Task: estimate the r²SCAN+U+rVV10 result for Tl2VI4Br2 (space group C2/m, No. 12).
Answer: shortest V–Br bond length 2.38 Å, shortest V–I bond length 2.77 Å and shortest Tl–I bond length 3.47 Å